First-principles data

A (011) slab of orthorhombic BaSbF₅ (space group Pbcm) (top layer F, then F, F, F and SbF) was studied in r2SCAN, where its offset of the empty surface band minimum below the bulk CBM equals 1.02 eV and its half the trace of the surface stress tensor (tensile positive) equals 0.6 N/m.